DFT results

According to r2SCAN meta-GGA, scheelite-type thorium germanate has a cell volume V (Z = 4) of 306.5 Å³.
According to DFT (PBE), CuInO2 (P3m1) has a cell volume V of 58.23 Å³, a number of atoms in the cell of 4 and a volume per atom of 14.56 Å³.
At the r2SCAN meta-GGA level, Ba2RhPtIn4 (Amm2) shows a cell volume V (16 atoms) of 425.4 Å³ and a volume per atom of 26.59 Å³.
According to HSE06 hybrid DFT, Zr3Pt2NiGe3 (Imm2) has a cell volume V (18 atoms) of 333.1 Å³.
At the EAM (force field) level, tetragonal CuNi (I41/amd) shows a cell volume V (Z = 4) of 92.63 Å³ and a volume per atom of 11.58 Å³.
According to PET-OMAD-S+D3(BJ) (machine-learned potential), anosovite-type tantalum(V) nitride has a cell volume V (32 atoms) of 399.9 Å³.
According to r2SCAN+rVV10, orthorhombic BiPbPdTl (Cmc21) has a cell volume V of 812.2 Å³ and a number of formula units Z of 8.
At the r2SCAN+rVV10 level, Sc4NiCu3 (P4/mmm) shows a cell volume V of 131.5 Å³ and a number of atoms in the cell of 8.
According to r2SCAN meta-GGA, tetragonal BiLaO6Ra2 (P4/mnc) has a cell volume V (20 atoms) of 352.8 Å³.
According to r2SCAN+rVV10, monoclinic AgAsBr4 (C2/c) has a cell volume V of 673.0 Å³, a number of atoms in the cell of 24 and a volume per atom of 28.04 Å³.
At the HISS level, monoclinic BiPb3Ru2 (C2/m) shows a cell volume V of 600.8 Å³ and a number of formula units Z of 4.
According to r2SCAN meta-GGA, orthorhombic Ca23Hf4O32Ta (Cmmm) has a cell volume V (Z = 2) of 1715 Å³.
At the DFT-LDA level, orthorhombic GeNb5 (Cmmm) shows a cell volume V (Z = 2) of 199.8 Å³ and a volume per atom of 16.65 Å³.
At the r2SCAN+D3(BJ) level, orthorhombic ISbZn (Cmcm) shows a cell volume V of 405.5 Å³ and a number of formula units Z of 4.
At the DFT (PBEsol) level, tetragonal Mo3N4Nb (P4/mmm) shows a cell volume V of 80.32 Å³, a number of atoms in the cell of 8 and a volume per atom of 10.04 Å³.
According to r2SCAN meta-GGA, tetragonal Cu2O4Sc (I41/a) has a cell volume V of 276.4 Å³ and a number of atoms in the cell of 28.
At the r2SCAN+SOC level, ZrTi4VN6 (R3) shows a cell volume V (hexagonal axes, Z = 3) of 351.7 Å³ and a volume per atom of 9.770 Å³.
At the PET-OMAD-S (machine-learned potential) level, In2Au4BiSb (Amm2) shows a cell volume V of 693.2 Å³ and a number of atoms in the cell of 32.
At the DFT (PBEsol) level, trigonal Al2B3GaP6 (P3m1) shows a cell volume V (Z = 1) of 188.3 Å³.
According to PET-OMat-S (machine-learned potential), trigonal Cl6Cs2InLi (P-3m1) has a cell volume V (10 atoms) of 309.5 Å³.
At the r2SCAN meta-GGA level, Li13Cr3Mn2Si10HF10 (P4/mmm) shows a cell volume V of 387.7 Å³ and a number of atoms in the cell of 39.
At the r2SCAN meta-GGA level, BeSiO3 (Ama2) shows a cell volume V (20 atoms) of 243.0 Å³.
According to r2SCAN+D3(BJ), tetragonal INU (P4/nmm) has a cell volume V of 144.4 Å³ and a number of formula units Z of 2.
At the DFT (PBEsol) level, orthorhombic Cu2S2SiTe (Imm2) shows a cell volume V of 235.3 Å³ and a number of formula units Z of 2.
According to PET-OMAD-S (machine-learned potential), RbLiBr2 (Immm) has a cell volume V of 489.3 Å³ and a number of formula units Z of 4.
At the DFT-LDA level, β-magnesium silicide shows a cell volume V (12 atoms) of 244.9 Å³.
According to DFT (PBEsol), orthorhombic Ba2O12PbSnZr4 (Amm2) has a cell volume V of 577.4 Å³ and a number of formula units Z of 2.
According to DFT (PBE), anti-rutile dititanium nitride has a cell volume V of 74.50 Å³ and a number of formula units Z of 2.
According to rev-vdW-DF2, orthorhombic Cs2Pt3Se4 (Fmmm) has a cell volume V (Z = 4) of 1057 Å³.
According to r2SCAN+U, monoclinic FeGeO3 (iron metagermanate) (C2/c) has a cell volume V (Z = 8) of 494.8 Å³.
At the r2SCAN meta-GGA level, tetragonal Ni2Pu2Sn (P4/mbm) shows a cell volume V (10 atoms) of 198.3 Å³.
According to DFT-LDA, cubic C3Hf4N (Pm-3m) has a cell volume V (Z = 1) of 94.24 Å³ and a volume per atom of 11.78 Å³.